Crystal	Space group	Theory	Result
monoclinic La3SnTe2	C2/c, #15	r²SCAN	unit-cell volume (Z = 4) 840.7 Å³
3C-SiC	F-43m	r²SCAN	unit-cell volume 82.67 Å³; number of atoms in the cell 8; volume per atom 10.33 Å³
monoclinic CFeMoSi2Y2	Cm, #8	r2SCAN+rVV10	unit-cell volume 229.2 Å³; number of atoms in the cell 14
orthorhombic CoFe2Ni5	Cmmm, #65	GGA-PBEsol	unit-cell volume (16 atoms) 169.2 Å³